{"formula": "CrMo2Ir6Zn3", "sg": "Cmmm", "xc": "HSE", "volume of the unit cell [Å³]": 332.4, "number of formula units Z": 2}
{"formula": "Hg7S6Se", "sg": "R3m", "xc": "BEEF-vdW", "unit cell volume (hexagonal axes, 42 atoms) [Å³]": 1194, "volume per atom [Å³]": 28.43}
{"formula": "HfPdGa", "sg": "P-62c", "xc": "GGA-PBE", "volume of the conventional unit cell [Å³]": 313.6, "number of atoms in the cell": 18}
{"formula": "NbTiSi2", "sg": "Amm2", "xc": "r²SCAN", "unit cell volume (Z = 2) [Å³]": 120.2, "volume per atom [Å³]": 15.02}